First-principles data

| Formula | Symmetry | Method | Result |
|---|---|---|---|
| Na$_2$LaHoTe$_4$ | P2/m, No. 10 | r2SCAN+rVV10 shifted to the HSE06 gap | RI (λ = 589 nm, ⊥ ab plane) 2.77; refractive index at 589 nm for light polarized along b 3.04; index of refraction along a at a wavelength of 589 nm 3.06 |
| RuP$_3$ | P$\bar{1}$, No. 2 | r2SCAN shifted to the HSE06 gap | real part of the refractive index at 589 nm with the electric field 29° off the a axis 4.01; refractive index n for 589 nm light polarised at 39° to the c axis 4.25; RI at 589 nm (vibration direction 19° from b) 4.33 |